DFT results

Task: estimate the HSE06@PBE result for CuAu-I Ga0.5Al0.5As (+0.8% [001] uniaxial strain).
Answer: theoretical band gap Eg 1.75 eV

Q: What does PBE give for scandium vanadium silicide (ScVSi2) (space group Pmn21)?
A: The V/N is 15.5 Å³/atom.

Task: estimate the PBEsol result for NaTl-type LiZn (space group Fd-3m).
Answer: intrinsic resistivity at 300 K 7.3 μΩ-cm

Task: estimate the r2SCAN result for LaZn2Ga2 (space group I4/mmm).
Answer: ρ 6.98 g cm⁻³, energy relative to competing phases -25 meV/atom, E_coh per atom 3.10 eV atom⁻¹ and density of states at the Fermi energy 0.26 per eV per atom

Q: What does r2SCAN give for titanium vanadium rhodium arsenide (Ti2VRh3As3) (space group I-4m2) (remark: the magnetic order is undecided)?
A: The maximum local magnetic moment is 1.27 Bohr magnetons, the magnetic polarization J is 0.08 T, the magnitude of the spin polarisation of the Fermi-level density of states is 100 % and the energetic preference for ferromagnetism over the lowest-lying alternative ordering is 0.7 meV per magnetic atom.

Task: estimate the PBE result for intermetallic MgNiPt2 (space group I4/mmm).
Answer: V/N 14.6 Å³/atom

Q: What does HSE06 give for Ag3PO4 (space group P-43n)?
A: The theoretical direct band gap is 1.91 eV.

Task: estimate the r2SCAN result for CsGa2Ge3SiTe2 (space group Amm2).
Answer: ρ 5.04 g cm⁻³, E_coh per atom 3.36 eV atom⁻¹ and density of states at the Fermi energy 0.186 per eV per atom

Task: estimate the r2SCAN result for WGeTi (space group I4mm).
Answer: electronic DOS in a window of about ±0.2 eV centered on the Fermi energy 0.399 states/eV per atom, average band velocity magnitude at EF 3.464 10⁵ m/s, GH 104.7 GPa, VRH Young's modulus 266.3 GPa, elastic stiffness coefficient c11 310.3 GPa and elastic stiffness coefficient c12 137.9 GPa

Q: What does r2SCAN give for Ta3W2C5 (space group I4/mmm)?
A: The electronic DOS in a window of about ±0.2 eV centered on the Fermi energy is 0.329 states/eV per atom.

Q: What does PBEsol, with HSE06's band energies give for CsYO2 (space group R-3m) (carriers: electrons)?
A: The share of electron resistivity from LA and TA phonon scattering (nearest 5%) is 0.0 % and the HSE06 electron DOS effective mass is 1.18 m0.

Task: estimate the r2SCAN result for sodium aurate (space group C2/m).
Answer: net spin moment 0.00 μ_B/atom